Computed values

Formula; Space group; System; Method; Remark; Result
cadmium germanium phosphide chalcopyrite; -; vacancy on the Ge sublattice; r2SCAN with HSE06 band edges; further charges may be stable; "(2+/0) transition level above the valence band 0.31 eV; (2+/0) transition level below the conduction band 1.36 eV; (0/1-) acceptor level above the valence band 1.43 eV; (0/1-) acceptor level below the conduction band 0.23 eV; (1-/2-) double acceptor level above the valence band 1.52 eV; (1-/2-) double acceptor level below the conduction band 0.14 eV"
CaMgGe; #189; hole-type charge carriers; HSE06 with spin–orbit coupling; -; "Seebeck coefficient S at T = 300 K and doping concentration 1e+18 cm⁻³ 352 μV/K; Seebeck coefficient S at T = 300 K and doping concentration 1e+19 cm⁻³ 179 μV/K; Seebeck coefficient S at T = 300 K and doping concentration 1e+20 cm⁻³ 71 μV/K; Seebeck coefficient S at T = 300 K and doping concentration 1e+21 cm⁻³ 32 μV/K"
Zr2Fe3Si; #194; (10-10) facet, Zr2Fe-terminated, with 2 Fe beneath; r2SCAN; -; electron work function 3.87 eV
ScMn2Pd5; #139; -; r2SCAN; -; resistivity–mean free path product along the worst axis 23.1 ×10⁻¹⁶ Ω m²
Cd2Si2PSbAs2; #5; under uniaxial strain of +2% in the [010] direction, other dimensions fixed; PET-MAD-S 1.6 (machine-learned potential); -; "total energy per atom referenced to zero strain 2.788 meV atom⁻¹; uniaxial stress (+ tensile, − compressive) 1.798 GPa"
TlInS; #63; -; HISS; -; atomic volume 28.4 Å³ per atom
NbCo5; #189; -; PET-OMat-S (machine-learned potential); -; "elastic stiffness coefficient c44 78.03 GPa; ν_VRH 0.302; vL (polycrystal) 5.573 km s⁻¹; vt (polycrystal) 2.966 km s⁻¹; Debye temperature ΘD from the average sound velocity 434.1 K"
MnSbF2; #166; -; r2SCAN+U+rVV10; -; N(EF) 0.22 per eV per atom
C5H11CuNO7S; #4; -; r2SCAN+rVV10; -; "band gap pressure coefficient 20.8 meV/GPa; theoretical band gap volume deformation potential -0.46 eV; theoretical aV (lowest direct gap) -0.53 eV; incompressibility K 22.2 GPa"
BiZrO4; P-1; -; HSE06; -; "electronic part of the relative permittivity (εel) 5.21; refractive index 2.28; Δn 0.092; below-gap reflectance 0.153; electronic polarizability volume 11.1 Å³ per formula unit"
K11LiMn4O16; #121; -; r2SCAN+U; -; energy separation to the next valence band of the same spin 0.01 eV
amorphous Ti56Ta18Si14Zr12; -; -; r2SCAN; "a learned potential made the glass; some cells are partly ordered"; density d 7.01 g/cc
CaZnNiF6; #102; -; HSE06; -; theoretical minimum direct band gap 6.48 eV
Pt2AuZn4; Cmmm; -; r2SCAN; -; "CIELAB lightness L* 82; CIELAB red-green coordinate a* 0.00; b* (CIELAB color) 10; chroma in the CIE L*a*b* colour space 10"
cesium hypophosphite; #62; hole-type charge carriers; HSE06 with spin–orbit coupling; The holes are so heavy that they may hop rather than move in bands, which the calculation assumes; (PF/τ)_max (300 K) 11 ×10¹⁰ W/(m K² s)
Ti4Pt4In2BiSb; #82; -; PBEsol; doubtful; static relative permittivity 27.6
Mg2RhGa3; #194; -; r2SCAN; -; atomic volume 16.4 Å³ per atom
SrBON; P21/c; -; r2SCAN; -; stiffness matrix element C46 5.3 GPa
HfZrN2O; I4mm; -; r2SCAN; -; "a-axis lattice constant 4.002 Å; lattice parameter c 10.96 Å"
Ti5Mo4; #164; under biaxial strain of -2.4% in the (10-10) plane; r2SCAN; -; "density of electronic states g(E) within roughly 0.2 eV on either side of the Fermi level 1.077 states/eV per atom; average in-plane normal stress (+ tensile, − compressive) -5.938 GPa"
Sr4SiGeO8; #22; sheared by +1.5% between the [100] and [001] axes; r2SCAN+SOC; -; theoretical energy gap 4.30 eV
MgRh2Al3; #63; -; r2SCAN; -; "absorption cross section per unit volume of a small sphere in water from 400 to 700 nm 32 μm²/μm³; absorption cross section per unit volume of a small sphere in water from 700 to 1350 nm 8.7 μm²/μm³"
AuAlTe; C2/m; at 300 K; r2SCAN+rVV10; -; "ω at 50% κph accumulation 31 cm^-1; ω at 90% κph accumulation 72 cm^-1"
Ba2Bi2TiNb2O12; #42; -; HSE06; -; "theoretical minimum direct band gap 4.02 eV; theoretical band gap with SOC 3.84 eV; ρ_calc 6.95 g/cc; energy relative to competing phases 7 meV atom⁻¹"